First-principles data

formula; symmetry; functional; result
BaAs₂O₆; C2/c, No. 15; PBEsol; energy of formation -1.8 eV per atom
MnAu8Zn6; R-3; r2SCAN; sizes of spin moments (with spin-orbit coupling, Mn) 4.27 μB